First-principles data

## AlAsSiSe in P3m1, +2% uniaxial strain along [11-20]
HISS+SOC results
calculated E_gap: 1.74 eV

## CH3Br in P21/c
HSE06+D3(BJ) results
calculated E_gap: 5.63 eV

## KNa2CeI6 in R3
HSE06 results
calculated E_gap: 4.30 eV

## Cs2Ag2BaI6 in C2/m
r²SCAN+rVV10 results
calculated E_gap: 2.91 eV

## vuorelainenite (MnV2O4)
B3LYP results
calculated E_gap: 2.70 eV

## MgIr2Si2 in I4/mmm
HSE06 results
calculated E_gap: 0.00 eV

## Tl2CuNiF6 in P4/mmm
HSE06 results
calculated E_gap: 2.17 eV

## InSb2Se2S2Cl in C2/m
HSE06 results
calculated E_gap: 1.88 eV

## LuGa3O6 in P21/c
r²SCAN+rVV10 results
calculated E_gap: 4.04 eV

## PrNbO4 in C2/c
HSE06 results
remark: 4f levels left out
calculated E_gap: 5.35 eV

## AlSiAs in Cm
GW (G0W0@r²SCAN) results
calculated E_gap: 1.63 eV

## SrZn2F6 in P-31m
HSE06 results
calculated E_gap: 7.01 eV

## Ag16Hg7Ge8NbS32 in P1
HSE06 results
calculated E_gap: 0.50 eV

## TiO2(B) in C2/m, under uniaxial strain of +1% in the [100] direction
GFN1-xTB (tight binding) results
calculated E_gap: 2.08 eV
expt.: TiO2 (TiO2 (B), C2/m): band gap 3.0 eV (n-type)

## MoReTe4 in P-6m2, at a pressure of 2 GPa
rev-vdW-DF2 results
calculated E_gap: 0.00 eV

## Fe2C, (010)-oriented film, thickness of about 10 Å, with substitution of the outermost Fe by Cr
HSE06 results
calculated E_gap: 0.00 eV